First-principles data

With GGA-PBEsol, we obtain for orthorhombic InS a cell volume V (8 atoms) of 183.3 Å³.
Calculations on HfZr2TiSi8 [Cm] with GGA-PBEsol yield a unit cell volume of 374.8 Å³ and a number of formula units Z of 2.
With r²SCAN, we obtain for Ir3 Y5 [P6_3/mcm] a unit cell volume (Z = 2) of 373.9 Å³.
With r²SCAN, we obtain for fcc Ni a unit cell volume of 42.16 Å³ and a number of atoms in the cell of 4.
Calculations on Al1 Rh1 [P3m1] with GGA-PBE yield a unit-cell volume (8 atoms) of 116.1 Å³.
With GGA-PBEsol, we obtain for Ga6 S2 Se3 [R-3m] a cell volume (hexagonal axes) of 636.9 Å³ and a number of atoms in the cell of 33.
Calculations on B12 Ta5 Ti1 [P6/mmm] with r²SCAN yield a unit cell volume of 162.2 Å³ and a number of formula units Z of 1.
With GGA-PBEsol, we obtain for MnPtSb [P-43m] a conventional cell volume of 238.1 Å³ and a number of formula units Z of 4.
With r²SCAN, we obtain for Cu1 Zr1 [P4/nmm] a volume of the conventional unit cell (4 atoms) of 69.28 Å³ and a volume per atom of 17.32 Å³.
Calculations on Cs2MgCdBr6 [Fm-3m] with r²SCAN+rVV10 yield a cell volume V of 1273 Å³ and a number of atoms in the cell of 40.
With PW91, we obtain for Au2 N3 P1 Rb2 Ti2 [Fmm2] a volume of the unit cell of 984.4 Å³ and a number of atoms in the cell of 40.
Calculations on Cl7 Cs3 Nb1 [P4/mbm] with r²SCAN+rVV10 yield a volume of the conventional unit cell (22 atoms) of 718.1 Å³.
Calculations on Au1 Ni5 [Cmmm] with GGA-PBEsol yield a cell volume of 138.2 Å³, a number of formula units Z of 2 and a volume per atom of 11.52 Å³.
Calculations on Pd4 Sb1 [C2/m] with r²SCAN yield a volume of the conventional unit cell of 641.6 Å³, a number of atoms in the cell of 40 and a volume per atom of 16.04 Å³.
Calculations on K2 La2 O7 Sr3 [Immm] with PET-OMAD-S (machine-learned potential) yield a unit cell volume of 507.7 Å³ and a number of formula units Z of 2.
Calculations on Ga2 Se1 Te1 [P6_3mc] with DFT-LDA yield a volume of the unit cell of 209.2 Å³ and a number of atoms in the cell of 8.